First-principles data

GGA-PBE gives LiZn5 in P-62m, hexagonal a unit cell volume of 87.62 Å³ and a number of atoms in the cell of 6. HISS predicts that ordered GaAs0.5Sb0.5 in P3m1, trigonal has a cell volume V of 202.4 Å³, a number of atoms in the cell of 8 and a volume per atom of 25.30 Å³. GGA-PBE gives HfSi4C5 in P3m1, trigonal a unit cell volume of 115.8 Å³, a number of atoms in the cell of 10 and a volume per atom of 11.58 Å³. r²SCAN gives AgIn in P21/m a unit cell volume (Z = 2) of 83.97 Å³.